{"formula": "C6H2F4O2", "sg": "P21/c", "case": "under 0.5 GPa", "xc": "HSE06+D3", "longest H–neighbour distance in the first coordination sphere [Å]": 0.985, "relative volume change [%]": -3.567}